First-principles data

Rb-Sr-Bi compound RbSrBi (P4/nmm)
functional: HSE06
net magnetic moment: 0.00 μB per formula unit

potassium osmium oxide KOsO3 (Fd-3m)
functional: r²SCAN+rVV10
total spin moment per formula unit: 0.00 μB

La-Ru-Co compound LaRuCo2 (R3m)
functional: r²SCAN
remark: other calculations of this phase find no net moment
net moment: 3.37 μB per formula unit

rubidium indium antimonide Rb3In2Sb3 (Cmcm)
functional: r²SCAN+rVV10
total spin moment: 0.00 μB per formula unit

copper palladium oxide Cu3PdO4 (Cmmm)
functional: r²SCAN+U
remark: the magnetic order is undecided
magnetic moment: 0.00 μB/formula unit

sodium ruthenium bromide Na2RuBr6 (R-3)
functional: TM
remark: another spin order may be lower
total spin moment: 2.00 μB per formula unit

Li-Gd-Os compound Li3Gd2Os (P63/mmc)
functional: PBE+U
remark: another spin order may be lower
magnetic moment: 14.68 μB/formula unit

As7CuIn32P24 (Cmm2)
functional: r²SCAN+rVV10
total spin moment: 0.00 μB per formula unit

Ca3MnN3 (C2/m)
functional: r²SCAN
net moment per formula unit: 0.00 μB

Hf-In compound Hf3In (R3m)
functional: r²SCAN
magnetic moment per formula unit: 0.00 μB

CaO6Si2V (C2/c)
functional: r²SCAN+U
magnetic moment per formula unit: 0.00 μB

barium platinum tungsten oxide Ba16PtW7O40 (Cm)
functional: HSE06
remark: the magnetic order is undecided
magnetic moment: 2.00 μB per formula unit

Sr3NiAs2O9 (P-3m1)
functional: GGA-PBEsol
remark: another spin order may be lower
total magnetic moment per formula unit: 2.08 μB

thorium scandium zirconium antimonide ThSc2ZrSb2 (P2221)
functional: r²SCAN+rVV10
remark: the magnetic order is undecided
total spin moment per formula unit: 0.00 μB

Cd2FeMgO8Sn2 (C2/m)
functional: r²SCAN+U
remark: the magnetic order is undecided
net moment: 0.00 μB per formula unit

potassium vanadium tin arsenide K3VSnAs4 (P21)
functional: r²SCAN
total spin moment: 0.00 μB per formula unit